Calculated properties

With vdW-DF3-opt2, we obtain for monoclinic CaCdAl8O14 (C2) a cell volume V of 600.3 Å³ and a number of atoms in the cell of 48.